Calculated properties

crystal  symmetry  theory  result
Mg4SnSiO8  F-43m, #216  DFT-PBEsol  unit cell volume 583.3 Å³; number of formula units Z 4
RbTbSe2  R-3m, #166  r2SCAN+rVV10  unit cell volume (hexagonal axes, 12 atoms) 364.7 Å³
Na3Li2BaNbNiAs4  P1, #1  DFT-r2SCAN  conventional cell volume 262.4 Å³; number of atoms in the cell 12; volume per atom 21.87 Å³
Cu3VSe3Te  R3m  DFT-r2SCAN  unit cell volume (hexagonal axes, 24 atoms) 544.9 Å³; volume per atom 22.70 Å³
Y5P  R-3m, #166  DFT-r2SCAN  unit cell volume (hexagonal axes, 18 atoms) 562.0 Å³
Ti6Ru4CuRh  I4/mmm, #139  SevenNet-0 (machine-learned potential)  unit cell volume (24 atoms) 353.7 Å³
BaHfAl  Pmmn  DFT-r2SCAN  unit cell volume (Z = 24) 2403 Å³
monazite-type CaSeO4  -  DFT-r2SCAN  unit cell volume 314.4 Å³; number of atoms in the cell 24
ZrTa3Al2C2  P3m1, #156  optB88-vdW  conventional cell volume 120.4 Å³; number of formula units Z 1; volume per atom 15.05 Å³
KBiFe2O5  P2/c  r2SCAN+U  volume of the unit cell (18 atoms) 271.1 Å³; volume per atom 15.06 Å³
LuTaO4  P-4m2, #115  DFT-PBEsol  conventional cell volume (Z = 1) 66.32 Å³; volume per atom 11.05 Å³
AlSb  F-43m  DFT-PBE  cell volume V (8 atoms) 242.1 Å³
Rb2AsGeH  P21/m, #11  DFT (LDA)  volume of the unit cell (Z = 2) 265.8 Å³
ordered In0.2Ga0.8P  I-4m2, #119  r2SCAN+SOC  volume of the unit cell 425.6 Å³; number of atoms in the cell 20
Mn2SnS4  Cmmm, #65  DFT-r2SCAN  volume of the conventional unit cell (Z = 2) 281.5 Å³
ScRhAs  Pnma, #62  DFT-r2SCAN  conventional cell volume (Z = 4) 197.2 Å³